DFT-PBE predicts that trigonal Ca2Zn2S3Se (space group P3m1) has a volume of the conventional unit cell of 210.8 Å³ and a number of atoms in the cell of 8.

r2SCAN+rVV10 gives tetragonal FrNiPS4 (space group I4/mcm) a volume of the conventional unit cell (28 atoms) of 873.3 Å³ and a volume per atom of 31.19 Å³.

DFT-r2SCAN predicts that tetragonal ZnAl2Se4 (zinc aluminum selenide) (space group I-4) has a volume of the conventional unit cell (Z = 2) of 338.5 Å³.

DFT-r2SCAN gives tetragonal intermetallic Sc3Pt2Ag (space group P4/mmm) a volume of the conventional unit cell of 111.1 Å³, a number of atoms in the cell of 6 and a volume per atom of 18.51 Å³.

HISS gives GeO2 (space group I41/amd) a volume of the conventional unit cell of 121.0 Å³, a number of formula units Z of 4 and a volume per atom of 10.09 Å³.

DFT-r2SCAN predicts that triclinic ScInGa4Al6N12 (space group P1) has a volume of the conventional unit cell of 274.5 Å³ and a number of atoms in the cell of 24.

TPSS predicts that orthorhombic PbSi2CGe2 (space group Imm2) has a volume of the conventional unit cell (Z = 2) of 261.7 Å³ and a volume per atom of 21.81 Å³.

DFT-PBEsol predicts that DyOCl (space group P4/nmm) has a volume of the conventional unit cell (Z = 2) of 98.26 Å³.

N12 gives hexagonal NaLuO2 (sodium lutetium oxide) (space group P6_3/mmc) a volume of the conventional unit cell (8 atoms) of 105.6 Å³ and a volume per atom of 13.20 Å³.

r2SCAN+rVV10 gives rhombohedral CuTaO3 (copper tantalum oxide) (space group R-3c) a volume of the conventional unit cell (hexagonal axes, 30 atoms) of 327.6 Å³.

EAM (force field) predicts that MoFe (space group Cmmm) has a volume of the conventional unit cell of 54.94 Å³ and a number of formula units Z of 2.

DFT-HSE06 predicts that rhombohedral BaIrGe2 (barium iridium germanide) (space group R-3m) has a volume of the conventional unit cell (hexagonal axes, Z = 3) of 274.8 Å³.